Computed values

formula & space group & case & theory & remark & result & lab value \\
\hline
monoclinic La$_{4}$Se$_{3}$SCl$_{4}$ & Pm & biaxially strained by +1.2% in the (001) plane & PBEsol & - & lowest optical phonon frequency at Γ (imaginary shown as negative) 56.22 cm⁻¹ & - \\
tetragonal TaNb$_{2}$Ga & P4/mmm & - & PET-OMAD-S (machine-learned potential) & - & lowest optical phonon frequency at Γ (imaginary shown as negative) 146.4 cm⁻¹ & - \\
trigonal Ni$_{2}$Ga$_{2}$Sn & P-3m1 & biaxially strained by -3% in the (0001) plane & r2SCAN & - & lowest optical phonon frequency at Γ (imaginary shown as negative) 122.7 cm⁻¹ & - \\
trigonal Mg$_{3}$Ga$_{3}$Si$_{2}$TaO$_{14}$ & P321 & - & r2SCAN+D3(BJ) & - & lowest optical phonon frequency at Γ (imaginary shown as negative) -152.6 cm⁻¹; one-third of the trace of the high-frequency dielectric tensor 3.320; directionally averaged long-wavelength refractive index 1.822; birefringence (n$_{e}$ − n$_{o}$) 0.080 & - \\
MnCuF6 & R-3 & - & PBEsol & not the ground state & lowest optical phonon frequency at Γ (imaginary shown as negative) 112.6 cm⁻¹ & - \\
cubic WMnNiAl & F-43m & [001]–[110] shear strain: +3% & PET-OMat-S (machine-learned potential) & - & lowest optical phonon frequency at Γ (imaginary shown as negative) 169.9 cm⁻¹ & - \\
rhombohedral rubidium bisulfide & R3m & at a pressure of 3 GPa & r2SCAN+D3(BJ) & - & lowest optical phonon frequency at Γ (imaginary shown as negative) 109.7 cm⁻¹; one-third of the trace of the high-frequency dielectric tensor 3.027; directionally averaged long-wavelength refractive index 1.740; birefringence (n$_{e}$ − n$_{o}$) -0.063 & - \\
Na2ScInI6 & R3 & - & r2SCAN & - & lowest optical phonon frequency at Γ (imaginary shown as negative) 32.89 cm⁻¹; one-third of the trace of the high-frequency dielectric tensor 4.476; directionally averaged long-wavelength refractive index 2.116 & - \\
MgSnO3 & Pnma & on the lattice of CdSnO3 & SevenNet-l3i5 (machine-learned potential) & - & lowest optical phonon frequency at Γ (imaginary shown as negative) -114.9 cm⁻¹ & - \\
BeO & P42/mnm & - & r2SCAN & - & lowest optical phonon frequency at Γ (imaginary shown as negative) 188.9 cm⁻¹; one-third of the trace of the high-frequency dielectric tensor 2.878; directionally averaged long-wavelength refractive index 1.696; birefringence (n$_{e}$ − n$_{o}$) -0.014 & BeO (P63mc): refractive index 1.724 (at 589 nm), size of the birefringence 0.014 (single crystal); BeO (wurtzite, P63mc): electronic permittivity 2.95 \\
tetragonal BaSr$_{2}$AlO & P4/mmm & - & SevenNet-0 (machine-learned potential) & - & lowest optical phonon frequency at Γ (imaginary shown as negative) 60.80 cm⁻¹ & - \\
trigonal rubidium hexachlorotitanate(IV) & P-3m1 & - & PBEsol & - & lowest optical phonon frequency at Γ (imaginary shown as negative) 48.00 cm⁻¹; one-third of the trace of the high-frequency dielectric tensor 3.542; directionally averaged long-wavelength refractive index 1.882; birefringence (n$_{e}$ − n$_{o}$) -0.012 & - \\
trigonal RbPbSbCl$_{6}$ & P312 & - & r2SCAN & - & lowest optical phonon frequency at Γ (imaginary shown as negative) -42.99 cm⁻¹; one-third of the trace of the high-frequency dielectric tensor 3.084; directionally averaged long-wavelength refractive index 1.756; birefringence (n$_{e}$ − n$_{o}$) -0.185 & - \\
CaCdAsH & P63mc & +0.5% uniaxial strain along [11-20] & r2SCAN & - & lowest optical phonon frequency at Γ (imaginary shown as negative) 59.89 cm⁻¹; one-third of the trace of the high-frequency dielectric tensor 8.167; directionally averaged long-wavelength refractive index 2.858 & - \\
rhombohedral Mg$_{6}$SeTe$_{5}$ & R3 & - & HSE06 & - & lowest optical phonon frequency at Γ (imaginary shown as negative) 43.60 cm⁻¹ & - \\
Sr2CuZn & Amm2 & - & PET-MAD-S 1.6 (machine-learned potential) & - & lowest optical phonon frequency at Γ (imaginary shown as negative) 87.70 cm⁻¹ & - \\
trigonal BAl$_{3}$P$_{3}$As & P3m1 & - & r2SCAN+D3(BJ) & - & lowest optical phonon frequency at Γ (imaginary shown as negative) 73.64 cm⁻¹ & - \\
monoclinic ordered In$_{0.5}$Al$_{1.5}$NAs & Cm & - & r2SCAN & - & lowest optical phonon frequency at Γ (imaginary shown as negative) 39.44 cm⁻¹ & - \\
LaNiO2 & P4/mmm & - & r2SCAN & doubtful & lowest optical phonon frequency at Γ (imaginary shown as negative) 73.78 cm⁻¹ & - \\
CoPt2Cu3 & Pmmm & - & LDA & - & lowest optical phonon frequency at Γ (imaginary shown as negative) 69.95 cm⁻¹ & - \\
ScPtCoIn & F-43m & - & r2SCAN & - & lowest optical phonon frequency at Γ (imaginary shown as negative) 126.9 cm⁻¹ & - \\
tetragonal ScSbSe & P4/nmm & - & HSE06 & - & lowest optical phonon frequency at Γ (imaginary shown as negative) 48.70 cm⁻¹ & - \\
perovskite Ti$_{3}$AlC & - & - & N12 & - & lowest optical phonon frequency at Γ (imaginary shown as negative) 276.7 cm⁻¹ & - \\
orthorhombic SnH$_{3}$Cl & Cmc2$_{1}$ & at a pressure of 4 GPa & HSE06+D3 & - & lowest optical phonon frequency at Γ (imaginary shown as negative) 37.66 cm⁻¹ & - \\